| Formula | Symmetry | Method | Remark | Result | lab value |
|---|---|---|---|---|---|
| orthorhombic ZrSr3F10 | #63 | HSE06 | - | electronic permittivity 2.30; refractive index 1.52; birefringence 0.026; reflectance below the gap 0.042; electronic polarisability 13.9 Å³ per formula unit | - |
| tetragonal Sn2CsCl5 | #140 | r²SCAN and r²SCAN+rVV10 | has imaginary modes | electronic permittivity 3.80; refractive index 1.95; birefringence 0.245; reflectance below the gap 0.104; electronic polarisability 27.7 Å³ per formula unit; highest polar longitudinal frequency 265 cm-1 | - |
| orthorhombic Cr2NiO4 | #46 | HSE06 | - | electronic permittivity 4.68; refractive index 2.16; birefringence 0.042; reflectance below the gap 0.135; electronic polarisability 9.50 Å³ per formula unit | - |
| Sr2CrN3 | P-1 | r2SCAN | - | electronic permittivity 6.24; ionic permittivity 9.33; refractive index 2.50; birefringence 0.421; reflectance below the gap 0.183; electronic polarisability 14.2 Å³ per formula unit | - |
| rhombohedral AgNO3 | #160 | HSE06 | - | electronic permittivity 3.05; refractive index 1.74; birefringence 0.300; reflectance below the gap 0.074; electronic polarisability 5.91 Å³ per formula unit | AgNO3 (Pbca): refractive index = 1.74 (at 589 nm, single value) |
| tetragonal CuAg2AsS4 | #82 | r2SCAN | - | electronic permittivity 9.96; ionic permittivity 2.49; refractive index 3.16; birefringence 0.095; reflectance below the gap 0.269; electronic polarisability 30.0 Å³ per formula unit | - |
| monoclinic YSrBS4 | #11 | HSE06 | - | electronic permittivity 5.17; refractive index 2.27; birefringence 0.109; reflectance below the gap 0.151; electronic polarisability 20.4 Å³ per formula unit | - |
| orthorhombic SnPdS | #29 | r2SCAN | - | electronic permittivity 23.4; ionic permittivity 8.97; refractive index 4.84; birefringence 0.273; reflectance below the gap 0.432; electronic polarisability 12.4 Å³ per formula unit | - |
| monoclinic SnCaSr2Se4 | #10 | HSE06 | - | electronic permittivity 6.29; refractive index 2.51; birefringence 0.097; reflectance below the gap 0.185; electronic polarisability 34.8 Å³ per formula unit | - |
| tetragonal HfBa3S5 | #140 | HSE06 | - | electronic permittivity 4.93; refractive index 2.22; birefringence 0.033; reflectance below the gap 0.144; electronic polarisability 34.6 Å³ per formula unit | - |
| YRhO3 | Pnma | r2SCAN | - | electronic permittivity 8.31; ionic permittivity 8.99; refractive index 2.88; birefringence 0.201; reflectance below the gap 0.235; electronic polarisability 9.65 Å³ per formula unit | - |
| monoclinic Sr2P6O17 | #4 | r2SCAN | - | electronic permittivity 2.51; ionic permittivity 3.76; refractive index 1.59; birefringence 0.008; reflectance below the gap 0.051; electronic polarisability 26.6 Å³ per formula unit | - |
| tetragonal WOI3 | #136 | r²SCAN+U+rVV10 and HSE06 | - | electronic permittivity 7.59; ionic permittivity 13.3; refractive index 2.75; birefringence 0.526; reflectance below the gap 0.218; electronic polarisability 25.0 Å³ per formula unit | - |
| Sr2SiSe4 | Ama2 | HSE06 | - | electronic permittivity 5.01; refractive index 2.24; birefringence 0.060; reflectance below the gap 0.146; electronic polarisability 27.0 Å³ per formula unit | - |
| Ca(H2PO2)2 | C2/c | r²SCAN and r²SCAN+rVV10 | - | electronic permittivity 2.53; ionic permittivity 2.48; refractive index 1.59; birefringence 0.043; reflectance below the gap 0.052; electronic polarisability 10.8 Å³ per formula unit | - |
| tetragonal ScYN2 | #123 | HSE06 | - | electronic permittivity 8.42; refractive index 2.90; birefringence 0.032; reflectance below the gap 0.238; electronic polarisability 8.93 Å³ per formula unit | - |
| tetragonal SnCa4S5 | #139 | r2SCAN | has imaginary modes | electronic permittivity 8.47; refractive index 2.91; birefringence 0.794; reflectance below the gap 0.239; electronic polarisability 40.0 Å³ per formula unit; highest polar longitudinal frequency 338 cm-1 | - |
| tetragonal Ba3GeO5 | #140 | r2SCAN | has imaginary modes | electronic permittivity 3.68; refractive index 1.92; birefringence 0.001; reflectance below the gap 0.099; electronic polarisability 17.5 Å³ per formula unit; highest polar longitudinal frequency 774 cm-1 | Ba3GeO5 (tetragonal): refractive index = 1.9 (at 589 nm, least principal value) |
| tetragonal Nb2LaRb2O7Cl | #123 | r2SCAN | - | electronic permittivity 3.71; ionic permittivity 54.7; refractive index 1.93; birefringence 0.166; reflectance below the gap 0.100; electronic polarisability 25.8 Å³ per formula unit | - |
| triclinic Mg11Ba6F34 | #2 | r2SCAN | - | electronic permittivity 2.18; ionic permittivity 6.45; refractive index 1.48; birefringence 0.011; reflectance below the gap 0.037; electronic polarisability 45.2 Å³ per formula unit | - |
| rhombohedral Pt3PdS8 | #166 | r²SCAN and r²SCAN+rVV10 | - | electronic permittivity 12.7; ionic permittivity 1.06; refractive index 3.56; birefringence 1.225; reflectance below the gap 0.316; electronic polarisability 45.1 Å³ per formula unit | - |
| alpha-Sr3(PO4)2 | R-3m | r2SCAN | - | electronic permittivity 2.96; ionic permittivity 13.0; refractive index 1.72; birefringence 0.008; reflectance below the gap 0.070; electronic polarisability 15.7 Å³ per formula unit | - |
| rhombohedral Pb9Cl2O8F16 | #148 | HSE06 | - | electronic permittivity 2.91; refractive index 1.71; birefringence 0.002; reflectance below the gap 0.068; electronic polarisability 52.9 Å³ per formula unit | - |